Simulation summary

Ca3La2Rh2 intermetallic (C2/m) by r²SCAN => reflectivity at 450 nm 45 %, reflectivity at 550 nm 51 %, reflectivity at 633 nm 52 %, reflectivity at 650 nm 52 %
pyrochlore Tm2Ru2O7 by r²SCAN => mean vibrational wavenumber of the Tm sublattice 120 cm⁻¹, mean vibrational wavenumber of the Ru sublattice 250 cm⁻¹, mean vibrational wavenumber of the O sublattice 448 cm⁻¹
Ba2BiNbO6 (barium bismuth niobium oxide) (R-3), (11-20)-oriented surface by r²SCAN+rVV10 => surface energy per unit area 0.66 J m⁻²
C5H11NO2 (Pnma) by r²SCAN+rVV10 => C 2p orbital occupancy per atom 2.8, barycentre of the filled part of the C 2p band referenced to the valence band edge E_v -5.08 eV, H 1s orbital occupancy per atom 0.6, barycentre of the filled part of the H 1s band referenced to the valence band edge E_v -5.16 eV, O 2p orbital occupancy per atom 4.7, barycentre of the filled part of the O 2p band referenced to the valence band edge E_v -2.13 eV
LaPt2Ge (lanthanum platinum germanide) (Pnma), (100)-oriented surface, slab thickness = 3.8 Å by PET-OMAD-S (machine-learned potential) => surface energy per unit area 1.21 J m⁻²
Mg5Ni3O8 (magnesium nickel oxide) (R-3m) by r²SCAN+U shifted to the HSE06 gap => direct absorption edge (α = 1 μm⁻¹) 5.41 eV, calculated absorption onset relative to the band gap 0.17 eV, direct absorption edge (α = 10 μm⁻¹) 5.64 eV, 589 nm absorption coefficient due to k-conserving transitions 0.00 per μm, ideal solar cell efficiency for a 0.5 μm thick absorber with direct absorption only 0.0 %
Sr2Cu3Ga2 intermetallic (C2/m) by r²SCAN => C44 32.7 GPa, C55 21.5 GPa, C66 4.5 GPa, C15 -16.6 GPa, C25 0.6 GPa, C35 16.9 GPa
Sr2Mg6Zn intermetallic (C2/m) by r²SCAN => C44 17.3 GPa, C55 17.2 GPa, C66 16.5 GPa, C15 0.8 GPa, C25 0.8 GPa, C35 -2.1 GPa
Yb(SeO3)F (P-1) by HSE => calculated E_g^dir 4.19 eV
AgBi2InS5 (silver bismuth indium sulfide) (Cmc21), electrons in the conduction band by r²SCAN with spin–orbit coupling (remark: The undoped crystal's own electrons and holes change the coefficient by 10 μV/K or more up to 10¹⁸ per cm³ at 900 K, and the second set's often at heavier doping and lower temperature too. Those values hang on the gap, and on giving electrons and holes the same relaxation time. r2SCAN usually makes a gap too narrow. HSE06 gives these bands a gap of 1.51 eV) => Seebeck coefficient α for a doping density of 1e+18/cm³ at 600 K -587 μV K⁻¹, Seebeck coefficient α for a doping density of 1e+19/cm³ at 600 K -390 μV K⁻¹, Seebeck coefficient α for a doping density of 1e+20/cm³ at 600 K -207 μV K⁻¹, Seebeck coefficient α for a doping density of 1e+21/cm³ at 600 K -82 μV K⁻¹
Fe2Co2Ge (iron cobalt germanide) (R-3m) by r²SCAN => volume 11.6 Å³ per atom
Na5WSbSe8 (Fdd2), (131) surface by r²SCAN+rVV10 (remark: perhaps lowered by a distortion) => surface energy per unit area 0.31 J m⁻²
Zr3AgO (zirconium silver oxide) (Cmcm) by r²SCAN => plasma frequency 2.70 eV, rms Fermi velocity ⟨v_F²⟩^(1/2) 3.03 ×10⁵ m/s, ρ_0λ product 22.4 ×10⁻¹⁶ Ω m², ħω_p,min 1.83 eV, largest principal plasma frequency 3.84 eV, product of resistivity and electron mean free path along the most favourable axis 12.1 ×10⁻¹⁶ Ω m²
Sr2ScCrAsO3 (P4/nmm) by r²SCAN => relative change in magnetic moment per unit volumetric strain, (dM/M)/(dV/V) 0.60, B 87.5 GPa
Y2Ru3Pd intermetallic (R-3m) by r²SCAN => Y 4d orbital occupancy per atom 2.0, E_F-referenced center of mass of the occupied Y 4d partial DOS -2.48 eV, Ru 4d orbital occupancy per atom 7.3, E_F-referenced center of mass of the occupied Ru 4d partial DOS -2.56 eV, Pd 4d orbital occupancy per atom 9.2, E_F-referenced center of mass of the occupied Pd 4d partial DOS -3.73 eV
V3Cr3Ge2 (R32), +1.6% biaxial strain in the (0001) plane by PET-OMat-S (machine-learned potential) => elastic strain energy 7.288 meV per atom, average in-plane stress (σ_xx + σ_yy)/2 (tensile > 0) 5.603 GPa